Simulation summary

Calculations on rhombohedral CuGeO<sub>3</sub> (copper metagermanate) (R-3) with r²SCAN yield a specific isochoric heat capacity c<sub>v</sub> at T = 298 K of 0.493 J/g·K.

Calculations on monoclinic KMoO<sub>5</sub>Sb (P2<sub>1</sub>/c) with r²SCAN yield a specific isochoric heat capacity c<sub>v</sub> at T = 298 K of 0.464 J/g·K.

With r²SCAN, we obtain for K2LiAlP2 (Ibam) a specific isochoric heat capacity c<sub>v</sub> at T = 298 K of 0.772 J/g·K.

Calculations on η-uranic oxide with r²SCAN yield a specific isochoric heat capacity c<sub>v</sub> at T = 298 K of 0.276 J/g·K.

Calculations on 3R-molybdenum(IV) selenide (R3m) with r²SCAN+rVV10 yield a specific isochoric heat capacity c<sub>v</sub> at T = 298 K of 0.269 J/g·K.

With r²SCAN, we obtain for monoclinic Gd<sub>2</sub>O<sub>6</sub>W (P2/c) a specific isochoric heat capacity c<sub>v</sub> at T = 298 K of 0.291 J/g·K.

With r²SCAN+U, we obtain for monoclinic FeNbO<sub>4</sub> (ferric niobate) (C2/m) a specific isochoric heat capacity c<sub>v</sub> at T = 298 K of 0.531 J/g·K.

With r²SCAN, we obtain for Li4SrP2 (R-3m) a specific isochoric heat capacity c<sub>v</sub> at T = 298 K of 0.840 J/g·K.

Calculations on monoclinic KPO<sub>3</sub>NH<sub>3</sub> (potassium hydrogen phosphoramidate) (P2<sub>1</sub>/c) with r²SCAN yield a specific isochoric heat capacity c<sub>v</sub> at T = 298 K of 0.850 J/g·K.

Calculations on tetragonal Au<sub>2</sub>CaO<sub>4</sub> (I4<sub>1</sub>/a) with r²SCAN yield a specific isochoric heat capacity c<sub>v</sub> at T = 298 K of 0.273 J/g·K.

Calculations on tetragonal AsBaFZn (P4/nmm) with r²SCAN yield a specific isochoric heat capacity c<sub>v</sub> at T = 298 K of 0.320 J/g·K.

With r²SCAN, we obtain for hexagonal Ba<sub>5</sub>(PO<sub>4</sub>)<sub>3</sub>Br (barium bromide phosphate) (P6<sub>3</sub>/m) a specific isochoric heat capacity c<sub>v</sub> at T = 298 K of 0.367 J/g·K.

Calculations on NbRhSn (F-43m) with r²SCAN yield a specific isochoric heat capacity c<sub>v</sub> at T = 298 K of 0.223 J/g·K.

With r²SCAN+rVV10, we obtain for tetragonal Al<sub>2</sub>GeTe (I-42d) a specific isochoric heat capacity c<sub>v</sub> at T = 298 K of 0.355 J/g·K.

Calculations on monoclinic La<sub>2</sub>O<sub>6</sub>PdZn (P2<sub>1</sub>/c) with r²SCAN yield a specific isochoric heat capacity c<sub>v</sub> at T = 298 K of 0.374 J/g·K.

With r²SCAN, we obtain for L21 Fe<sub>2</sub>SiTi a specific isochoric heat capacity c<sub>v</sub> at T = 298 K of 0.446 J/g·K.

Calculations on monoclinic CoGe<sub>2</sub>O<sub>6</sub>Sr (C2/c) with r²SCAN+U yield a specific isochoric heat capacity c<sub>v</sub> at T = 298 K of 0.486 J/g·K.

Calculations on tetragonal CdMg<sub>2</sub>S<sub>4</sub>Zn (I-42m) with r²SCAN yield a specific isochoric heat capacity c<sub>v</sub> at T = 298 K of 0.503 J/g·K.